First-principles data

When HfNF (P4/mmm) is calculated with r²SCAN+rVV10, the volume of the conventional unit cell (3 atoms) is 39.15 Å³. When Ba2Ag8ZnHg (P-6m2) is calculated with r²SCAN, the volume of the conventional unit cell is 274.2 Å³ and the number of formula units Z is 1.